formula, space group, functional, result
SrCuMg(PO4)2, P-1, r2SCAN, elastic stiffness constant C45 0.8 GPa; elastic stiffness constant C46 -0.5 GPa; elastic stiffness constant C56 5.9 GPa
Mn6CoPt, P4/mmm, r2SCAN, elastic stiffness constant C11 196 GPa; elastic stiffness constant C12 91.7 GPa; elastic stiffness constant C13 86.0 GPa; elastic stiffness constant C33 184 GPa; elastic stiffness constant C44 111 GPa; elastic stiffness constant C66 129 GPa